According to r2SCAN+rVV10, LiTl3Th2Te6 in C2/m, No. 12 has a Bader partial charge averaged over Li sites of 0.91 e, a Bader partial charge averaged over Tl sites of 0.49 e, a Bader partial charge averaged over Th sites of 2.03 e and a Bader partial charge averaged over Te sites of -1.07 e.

At the r2SCAN+U level, Zn2CoWO6 in R3, No. 146 shows a K/G of 2.47, a longitudinal sound velocity of 5.90 km/s, a shear wave velocity of 3.02 km/s, an average sound velocity of 3.39 km/s, a Debye characteristic temperature of 457 K and a minimal lattice thermal conductivity (k_min) of 1.4 W/mK.

At the r2SCAN level, Ba2NiLi in R3m, No. 160 (remark: without LO-TO splitting) shows a highest optical phonon frequency at Γ of 313 cm⁻¹.

At the r2SCAN+rVV10 level, C5H15NO7P2 in P-1, No. 2 shows a K/G of 2.22, a longitudinal sound velocity of 4.47 km/s, a shear wave velocity of 2.37 km/s, an average sound velocity of 2.65 km/s, a Debye characteristic temperature of 388 K and a minimal lattice thermal conductivity (k_min) of 1.2 W/mK.